DFT results

Calculations on TiAuGa in Cmcm, No. 63 with r²SCAN yield a unit cell volume of 196.0 Å³ and a number of formula units Z of 4.

With EAM (force field), we obtain for CuNi3 in Pm-3m, No. 221 a unit cell volume of 45.24 Å³ and a number of formula units Z of 1.

Calculations on MgZnSe2 in Pna2_1, No. 33 with r²SCAN+rVV10 yield a volume of the conventional unit cell of 387.7 Å³ and a number of atoms in the cell of 16.

With PET-OMAD-S (machine-learned potential), we obtain for NbTaSi2C4 in P3m1, No. 156 a volume of the unit cell of 97.69 Å³ and a number of atoms in the cell of 8.

With PET-OMAD-S (machine-learned potential), we obtain for Al2SbP in R-3m a cell volume (hexagonal axes) of 229.8 Å³, a number of formula units Z of 3 and a volume per atom of 19.15 Å³.

Calculations on Ag8PtIn7Te8Se8 in P1, No. 1 with r²SCAN+rVV10 yield a volume of the conventional unit cell (Z = 1) of 946.6 Å³.

With GGA-PBEsol, we obtain for Co2Ni2CuRu2 in Pm, No. 6 a volume of the unit cell of 161.4 Å³, a number of formula units Z of 2 and a volume per atom of 11.53 Å³.

Calculations on BiH4Cl in P2_1/m, No. 11 with r²SCAN+rVV10 yield a volume of the conventional unit cell of 198.5 Å³, a number of atoms in the cell of 12 and a volume per atom of 16.54 Å³.

Calculations on InGa4P2Sb3 in Imm2 with r²SCAN yield a unit-cell volume (20 atoms) of 523.1 Å³.

Calculations on PdCoNi2B4 in Pm, No. 6 with DFT-LDA yield a unit cell volume of 65.67 Å³ and a number of formula units Z of 1.

Calculations on 4H-Si with GGA-PBEsol yield a unit cell volume of 160.4 Å³ and a number of atoms in the cell of 8.

Calculations on AuCu2VSe4 in P-42m, No. 111 with BLYP yield a conventional cell volume of 216.1 Å³ and a number of formula units Z of 1.

Calculations on zinc-blende GaP in F-43m, No. 216 with GFN1-xTB (tight binding) yield a unit cell volume (Z = 4) of 180.5 Å³.

Calculations on PbPdPt2O6 in Cmmm, No. 65 with optB88-vdW yield a unit cell volume of 255.9 Å³ and a number of formula units Z of 2.

With r²SCAN+rVV10, we obtain for CuSnSb in Pmn2_1, No. 31 a unit cell volume of 134.3 Å³ and a number of formula units Z of 2.

With r²SCAN+rVV10, we obtain for Ag4MnO3S in Pm, No. 6 a unit-cell volume of 257.8 Å³, a number of atoms in the cell of 18 and a volume per atom of 14.32 Å³.